AgHg2GaSe2S2 (space group Cm) by r²SCAN -> conventional cell volume 407.8 Å³, number of formula units Z 2
manganese platinum oxide MnPt3O8 (space group R-3m) by r2SCAN+rVV10 -> unit cell volume (hexagonal axes) 414.6 Å³, number of formula units Z 3